Computed values

Formula	Space group	Method	Result
InAlP₂Se₈	#16	r²SCAN+rVV10	unit cell volume 359.2 Å³; number of atoms in the cell 12
intermetallic FePt₂Pd	#47	HSE06	unit cell volume (Z = 1) 58.52 Å³
Sr₂IrAgC (strontium iridium silver carbide)	#123	r²SCAN+SOC	unit cell volume (5 atoms) 116.9 Å³
intermetallic LaCoAlGa	#36	r²SCAN	unit cell volume (Z = 4) 301.6 Å³